DFT results

With DFT (r2SCAN), we obtain for Y3MnS6 in #36 a band gap pressure coefficient of -9.0 meV/GPa, a calculated hydrostatic deformation potential of the gap (dE_g/dlnV) of 0.61 eV, a calculated volume deformation potential of the minimum direct band gap of 0.71 eV, a logarithmic derivative of the magnetic moment with respect to volume of 0.22 and a hydrostatic bulk modulus of 67.4 GPa.
With DFT (r2SCAN), we obtain for CaP4O11 in #14 a band gap pressure coefficient of 85.6 meV/GPa, a calculated hydrostatic deformation potential of the gap (dE_g/dlnV) of -2.36 eV and a hydrostatic bulk modulus of 27.5 GPa.